DFT results

Calculations on zinc-blende GaAs in F-43m, no. 216 ([110] axis strained uniaxially by +1.2%) with GFN1-xTB (tight binding) yield a lowest zone-center optical phonon frequency (negative if imaginary) of 207.9 1/cm.

Calculations on CrB-type NiB (biaxially strained by +1% in the (001) plane) with DFT (r2SCAN) yield a lowest zone-center optical phonon frequency (negative if imaginary) of 200.6 1/cm.

With PET-OMAD-S (machine-learned potential), we obtain for LaCuAs2 in P4/nmm, no. 129 a lowest zone-center optical phonon frequency (negative if imaginary) of -86.25 1/cm.

With MACE-MPA-0 (machine-learned potential), we obtain for Co10NiCu in P3m1, no. 156 a lowest zone-center optical phonon frequency (negative if imaginary) of 36.65 1/cm.